Calculated properties

With r2SCAN+U, we obtain for triclinic CaCuW₂O₈ (space group No. 2) an energy above the ground-state hull of 36 meV atom⁻¹ and a crystallographic density Dx of 6.59 g/cm³.